DFT results

MnNi₆Sb [P6̄m2], Ag on the Ni site (site 2 of 2), substituted fraction x = 1/18 | PET-OMat-S (machine-learned potential) (remark: not the ground state) | substitutional energy 1.04 eV
BLaPt₃ [Pm3̄m] | BLYP | N(E) within ~0.2 eV of EF 0.769 states/eV per atom
BaBi₂Na₂Rb₂ [R3̄m] | r2SCAN+rVV10 shifted to the HSE06 gap | calculated offset of the absorption onset above the band gap 0.20 eV | direct absorption onset at α = 10 μm⁻¹ 1.63 eV | α_direct at λ = 589 nm 15 per μm | ideal solar cell efficiency for a 0.5 μm thick absorber with direct absorption only 18.7 %
Sc3B4C [C2/m] | r2SCAN | heat of formation -0.79 eV atom⁻¹
MgAuF5 [P-1] | AM05 | average volume per atom 13.6 Å³ per atom
Al₄Nb₃ [I4/mmm] | PET-OMAD-S (machine-learned potential) | heat of formation -0.14 eV atom⁻¹
SeTe₃W₂ [Cm], two-dimensional crystal, 4L | r2SCAN+rVV10 (remark: doubtful) | surface EA 3.56 eV
rhombohedral N₃Na | r2SCAN | average volume per atom 14.3 Å³ per atom
Cu8As [I4/mmm] | r2SCAN | ρλ figure of merit along the worst transport axis 10.6 ×10⁻¹⁶ Ω m²
O₅PVZn [C2/c] | r2SCAN+U | mean phonon frequency ⟨ω⟩ for Zn atoms 150 cm-1 | mean phonon frequency ⟨ω⟩ for V atoms 303 cm-1 | mean phonon frequency ⟨ω⟩ for P atoms 634 cm-1 | mean phonon frequency ⟨ω⟩ for O atoms 503 cm-1
Be₂CdTe₅Zn₂ [R3m] | SevenNet-l3i5 (machine-learned potential) | minimum optical phonon frequency ω_min at the Γ point (imaginary modes negative) 25.94 cm-1
Cd2BaP2 [I4/mmm] | HSE06 | average volume per atom 24.9 Å³ per atom
KNiAl₂(PO₄)₃·2H₂O [C2/c] | r2SCAN+U | bulk-to-shear modulus ratio 2.08 | speed of longitudinal sound waves 6.94 km s⁻¹ | shear wave velocity 3.76 km s⁻¹ | average elastic wave velocity vm 4.19 km s⁻¹ | Debye temperature TD 563 K | minimum phonon thermal conductivity 1.6 W/m·K
Pt2CuAl [P4/mmm], Sb substituting for Cu, 1 in 8 | PBEsol | N(E) within ~0.4 eV of EF 0.281 states/eV per atom
Cl₆InPdTl [P312] | r2SCAN+rVV10 | in-plane (ab) electron effective mass 6.3 m_0 | electron effective mass along the c axis 5.8 m_0
ClCuLaO₇Ta₂ [P4/mmm] | r2SCAN+U | calculated energy gap 1.59 eV
CaMnIn4S8 [R3m] | r2SCAN (remark: not the ground state) | N(E) within ~0.4 eV of EF 0.100 states/eV per atom | degree of spin polarisation around EF 96.66 % | maximum local spin moment 4.461 Bohr magnetons
HfTi2B6 [P6/mmm] | HSE12 | N(E) within ~0.2 eV of EF 0.101 states/eV per atom
Ca2CuN [Cmcm] | r2SCAN (remark: metallic, and in good metals electrons carry most of the heat) | bulk-to-shear modulus ratio 1.72 | speed of longitudinal sound waves 5.35 km s⁻¹ | shear wave velocity 3.06 km s⁻¹ | average elastic wave velocity vm 3.40 km s⁻¹ | Debye temperature TD 379 K | minimum phonon thermal conductivity 0.89 W/m·K
MoPt2-type Pt₂V | WC | minimum optical phonon frequency ω_min at the Γ point (imaginary modes negative) 111.1 cm-1
Pd₅SiSn [P4/mmm] | r2SCAN | plasma frequency ωp 3.48 eV | square root of the mean-square Fermi velocity 7.02 ×10⁵ m/s | bulk resistivity × electron mean free path 29.9 ×10⁻¹⁶ Ω m² | lowest free-carrier plasma energy 3.38 eV | maximum plasma frequency 3.69 eV | resistivity scaling figure of merit ρλ for the best axis 26.0 ×10⁻¹⁶ Ω m²
NiPdTi₄ [P4/mmm], (100) surface plane, terminated by half a plane of Ti₂Pd over Ti₂Ni | r2SCAN | E_vac − EF 3.35 eV
Ni4Cd [I4/m] | PBEsol+DMFT at 600 K with a fixed double counting, paramagnetic | energy gap from paramagnetic DMFT 0.0 eV | ratio of the DMFT effective mass to the band mass 2.03 | Sommerfeld coefficient γ per formula unit from DMFT 54.4 mJ/(mol K²) | maximum root-mean-square z component of the instantaneous local moment in DMFT 1.00 Bohr magnetons | largest screened local moment along one axis from paramagnetic DMFT 0.25 Bohr magnetons
Sc₃Y₂ [I4/mmm] | r2SCAN | smallest scandium–scandium separation d_min 3.21 Å | shortest Y–Sc bond length 3.44 Å